| Crystal | Space group | Case | measured | Theory | Result |
|---|---|---|---|---|---|
| SrCaAgTe3 | Cmcm, No. 63 | - | - | r²SCAN+rVV10 | formation energy relative to the convex hull 106 meV atom⁻¹; E_coh per atom 3.71 eV per atom; electronic density of states at the Fermi level N(E_F) 0.53 per eV per atom; Sommerfeld constant without mass enhancement 7.56 mJ/(mol K²); calculated density 5.53 g/cm^3; formation energy with SOC -1.240 eV per atom |
| Y6Si2SbSe3 | C2/m | - | - | r²SCAN+rVV10 | formation energy relative to the convex hull 30 meV atom⁻¹; E_coh per atom 5.50 eV per atom; electronic density of states at the Fermi level N(E_F) 0.18 per eV per atom; Sommerfeld constant without mass enhancement 5.2 mJ/(mol K²); calculated density 5.17 g/cm^3; formation energy with SOC -1.612 eV per atom |
| SrNiPb3 | I4mm, No. 107 | - | - | PBEsol+DMFT | Sommerfeld coefficient γ 4.770 mJ/(mol K²) |
| (100)-oriented Co6Pd surface | I4/mmm, No. 139 | t_film = 3.8 Å | - | PBEsol+DMFT | Sommerfeld coefficient γ 268.31 mJ/(mol K²) |
| LaY2Rh9 | R-3m | - | - | r²SCAN | formation energy relative to the convex hull 0.0 meV atom⁻¹; E_coh per atom 5.69 eV per atom; electronic density of states at the Fermi level N(E_F) 0.91 per eV per atom; Sommerfeld constant without mass enhancement 25.8 mJ/(mol K²); calculated density 9.88 g/cm^3 |
| BaSi | Cmcm, No. 63 | - | - | r²SCAN | formation energy relative to the convex hull 13 meV atom⁻¹; E_coh per atom 3.87 eV per atom; electronic density of states at the Fermi level N(E_F) 0.38 per eV per atom; Sommerfeld constant without mass enhancement 1.80 mJ/(mol K²); calculated density 4.34 g/cm^3 |
| NiCo | P2/m, No. 10 | - | - | PBEsol+DMFT | Sommerfeld coefficient γ 41.54 mJ/(mol K²) |
| LiSi3P3 | Pbam, No. 55 | - | - | a learned potential, harmonic, on a structure that the potential relaxed and DFT didn't | upper-to-lower edge frequency ratio of the lowest phonon band gap (machine-learning potential, 1 if no gap) 1; zero-point energy from a machine-learned potential 56.8 meV atom⁻¹; vibrational entropy at 298 K by a learned potential 146.3 J/(mol K) |
| ScHf2Ni9 | R-3m, No. 166 | - | - | r²SCAN | formation energy relative to the convex hull 62 meV atom⁻¹; E_coh per atom 5.29 eV per atom; electronic density of states at the Fermi level N(E_F) 0.81 per eV per atom; Sommerfeld constant without mass enhancement 22.9 mJ/(mol K²); calculated density 10 g/cm^3; formation energy with SOC -0.407 eV per atom |
| Co4Pd4Ni | I4/mmm, No. 139 | - | - | PBEsol+DMFT | Sommerfeld coefficient γ 275.94 mJ/(mol K²) |
| Pd15PtCu4 | P4/mmm, No. 123 | - | - | r²SCAN | formation energy relative to the convex hull 8 meV atom⁻¹; E_coh per atom 4.19 eV per atom; electronic density of states at the Fermi level N(E_F) 1.12 per eV per atom; Sommerfeld constant without mass enhancement 53.0 mJ/(mol K²); calculated density 11.86 g/cm^3; formation energy with SOC -0.051 eV per atom |
| Ta8NiSi3 | P422, No. 89 | - | - | PBEsol+DMFT | Sommerfeld coefficient γ 21.49 mJ/(mol K²) |
| tetragonal TlSe | - | - | heat capacity 50.1 J/(mol K) (α, 298.15 K, weighted average of two measurements) | r²SCAN+rVV10 | Cv (T = 50 K) 30.8 J/(mol K); Cv (T = 100 K) 42.4 J/(mol K); Cv (T = 200 K) 47.8 J/(mol K); Cv (T = 298 K) 48.8 J/(mol K); Cv (T = 600 K) 49.6 J/(mol K); Cv (T = 1000 K) 49.8 J/(mol K) |
| Ba3Lu4O9 | R32, No. 155 | - | - | r²SCAN | Cv (T = 50 K) 98 J/(mol K); Cv (T = 100 K) 195 J/(mol K); Cv (T = 200 K) 296 J/(mol K); Cv (T = 298 K) 341 J/(mol K); Cv (T = 600 K) 382 J/(mol K); Cv (T = 1000 K) 392 J/(mol K) |
| Ag2SiS3 | Cmc21, No. 36 | - | - | r²SCAN | phonon entropy at 50 K 46.8 J/(mol K); phonon entropy at 100 K 93.0 J/(mol K); phonon entropy at 200 K 163.8 J/(mol K); phonon entropy at 298 K 214.2 J/(mol K); phonon entropy at 600 K 312.0 J/(mol K); phonon entropy at 1000 K 387.0 J/(mol K) |
| Fe3GaSi2 | P6/mmm, No. 191 | (0001)-plane biaxial strain: +0.8% | - | PBEsol+DMFT | Sommerfeld coefficient γ 100.08 mJ/(mol K²) |